Within r2SCAN, NbRhGe [F-43m] (at 300 K) is found to have a frequency at which the normalised accumulated lattice thermal conductivity reaches 50% of 103 cm⁻¹ and a frequency at which the normalised accumulated lattice thermal conductivity reaches 90% of 182 cm⁻¹. Cs$_{2}$K$_{2}$ZnP$_{2}$ [R$\bar{3}$m, #166] (+1.5% biaxial strain in the (11-20) plane) was studied in r2SCAN, where its average volume per atom equals 39.5 Å³ per atom. Within r2SCAN+rVV10, ordered ZrSe$_{0.5}$S$_{0.5}$ [P$\bar{3}$m1, #164] is found to have a DOS near E$_{F}$ (about ±0.4 eV) of 0.385 states/eV per atom. Within r2SCAN, YMg2Cu3 [P63/mmc] is found to have an average Bader volume of Y of 16.5 Å³, an average Bader volume of Mg of 6.9 Å³ and an average Bader volume of Cu of 25.1 Å³. the Ta$_{2}$NiAl$_{3}$ (10$\bar{1}$0) surface [P6$_{3}$/mmc, #194] (13.2 Å film) was studied in r2SCAN, where its work function equals 4.24 eV. Within r2SCAN, FeCoAl$_{2}$ [Pmma, #51] is found to have a nearest-neighbour Co–Al distance of 2.44 angstrom and a nearest-neighbour Fe–Al distance of 2.48 angstrom. Bi$_{2}$GeO$_{5}$ [Cmc2$_{1}$, #36] was studied in r2SCAN, where its bulk modulus B equals 67 GPa. amorphous GeTeSe (atomic ratio Ge:Te:Se = 40:8:52) was studied in r2SCAN+rVV10 (remark: a learned potential made the glass), where its harmonic heat capacity at 500 K equals 0.305 J/(g K) and its harmonic heat capacity at 600 K equals 0.306 J/(g K). Within r2SCAN+rVV10, MgSnBi2 [I-42d] (remark: without LO-TO splitting) is found to have a maximum zone-center phonon frequency (no LO-TO splitting) of 239 cm⁻¹. Mg4Nb2O9 [P-3c1] was studied in r2SCAN, where its electron self-trapping energy equals 0.58 eV, its electron polaron level below the CBM equals 1.70 eV and its E$_{CBM}$ − E$_{level}$ for an electron self-trapped on niobium equals 1.70 eV. AlSnO$_{3}$ [P$\bar{3}$1m, #162] was studied in r2SCAN, where its bulk modulus B equals 117 GPa. Li$_{2}$CeMgSe$_{4}$ [P2/m, #10] was studied in r2SCAN, where its constant-volume specific heat (Cv, 298 K) equals 0.385 J/(g K). D022 ZrAl$_{3}$ was studied in r2SCAN, where its (ρλ)_max (worst transport axis) equals 16.3 ×10⁻¹⁶ Ω m². Y3Cu8Zn [R3m] was studied in r2SCAN, where its stiffness matrix element C$_{11}$ equals 148 GPa, its stiffness matrix element C$_{12}$ equals 79.7 GPa, its stiffness matrix element C$_{13}$ equals 72.5 GPa, its stiffness matrix element C$_{33}$ equals 150 GPa, its stiffness matrix element C$_{44}$ equals 29.6 GPa and its stiffness matrix element C$_{14}$ equals -0.4 GPa. Within r2SCAN+rVV10, CdSb6S8I4 [P-1] is found to have a hole effective mass along a direction 6° from [011] of 0.51 m₀, a hole effective mass along a direction 17° from [11$\bar{1}$] of 1.3 m₀ and a hole eff. mass (18° from a) of 2.1 m₀. B2 YAu [Pm$\bar{3}$m, #221] was studied in r2SCAN, where its superconducting gap Δ equals 0.14 meV, its relative spread of the superconducting gap equals 81 %, its London magnetic penetration depth equals 45 nm, its ξ equals 700 nm, its electronic specific heat coefficient γ including electron-phonon enhancement equals 3.8 mJ/(K² mol of formula units) and its density of states at the Fermi level for both spins equals 0.51 per eV per atom. Within HSE06 + spin-orbit coupling, electrons in Sn2SeS3 [Pm] is found to have a Seebeck coefficient at 900 K and a carrier concentration of 1e+18 cm⁻³ of -692 uV/K, a Seebeck coefficient at 900 K and a carrier concentration of 1e+19 cm⁻³ of -493 uV/K, a Seebeck coefficient at 900 K and a carrier concentration of 1e+20 cm⁻³ of -298 uV/K and a Seebeck coefficient at 900 K and a carrier concentration of 1e+21 cm⁻³ of -120 uV/K. Within r2SCAN, MgZr3P4 [P2/c] is found to have an interband ε$_{2}$ at 0.5 eV of 39, an interband ε$_{2}$ at 0.75 eV of 34, an interband ε$_{2}$ at 1 eV of 14, an interband ε$_{2}$ at 1.25 eV of 9.7, an interband ε$_{2}$ at 1.5 eV of 10 and an interband ε$_{2}$ at 2 eV of 12. Within r2SCAN+rVV10 with HSE06 band edges, the TlInSe$_{2}$ (100)/SrUO$_{4}$ (01$\bar{1}$2) heterojunction is found to have an E$_{v}$(TlInSe$_{2}$) - E$_{v}$(SrUO$_{4}$) of 2.07 eV. Within HISS+SOC, LaPdSi$_{2}$ [Cmcm, #63] (+1.5% biaxial strain in the (001) plane) is found to have an average volume per atom of 19.7 Å³ per atom. Within HSE06, Ca$_{3}$CeV$_{4}$O$_{12}$ [Pm, #6] is found to have a maximum absolute local magnetic moment on V (atomic-sphere integration) of 1.01 μ_B and a maximum absolute local magnetic moment on Ce (atomic-sphere integration) of 0.91 μ_B. La3Mn2N3P2 [I4/mmm] was studied in HSE06, where its E$_{f}$ equals -1.06 eV/atom. Within HSE06, C20H30Cl2O2P2Pt [P-1] is found to have a calculated energy gap of 4.24 eV. Within r2SCAN with HSE06's shift, amorphous GeTe (atomic ratio Ge:Te = 16:84) (remark: a learned potential made the glass) is found to have an optical constant n at 1550 nm of 4.451. Within G0W0@r2SCAN, InGaSe$_{3}$ [P6$_{1}$, #169] is found to have an onset of fast impact ionization (II) by conduction electrons in one-shot GW of 5.77 eV, a one-shot GW band gap adopted for the impact-ionization rate calculation of 2.61 eV, a hole energy at the onset of rapid impact ionization from G₀W₀ of 3.8 eV and an electron lifetime τ(E$_{c}$ + 15 eV) from G_0W_0 of 0.58 fs. Within r2SCAN+rVV10 with HSE06 band edges, a Li$_{Sr}$ center in SrCa$_{2}$BiN [P4/mmm, #123] is found to have a (0/−1) charge transition level above the VBM of 0.00 eV and a (0/−1) charge transition level below the CBM of 0.83 eV. Hf$_{3}$Mn$_{2}$Ir [P4/mmm, #123] was studied in r2SCAN, where its net magnetic moment μ equals 0.11 μB/atom. Within PET-OMAD-S (machine-learned potential), BaPbS2 [Pm] is found to have a bulk modulus B of 37 GPa. Sn$_{3}$S$_{4}$Se$_{2}$ [C2/m, #12] (-4.5% uniaxial strain along [010]) was studied in LDA, where its average volume per atom equals 22.3 Å³ per atom. TlTiO(PO4) [Pnna] was studied in r2SCAN + spin-orbit coupling, where its SOC-induced valence-band spin splitting equals 0.00 meV, its linear spin-splitting coefficient for holes equals 0.00 eV Å, its spin splitting Δ$_{CB}$ equals 0.00 meV and its coefficient α of the linear-in-k spin splitting in the conduction band equals 0.00 eV Å. Within r2SCAN, CaMg2WN4 [Pmn21] is found to have a largest longitudinal component of the piezoelectric stress tensor in any direction of 1.18 C/m², a maximum longitudinal piezoelectric strain coefficient of 15.0 pC/N, a maximum shear piezoelectric coefficient d of 18.3 pC/N, a magnitude of the piezoelectric charge constant under hydrostatic pressure of 3.7 pC/N, a maximum longitudinal piezoelectric voltage coefficient of 128 mV m/N and a (k_t²)_max of 9.2 %. Within PBEsol, SmSeF [P4/nmm, #129] (on the lattice of SmSF) is found to have a net magnetic moment μ of 1.69 μB/atom.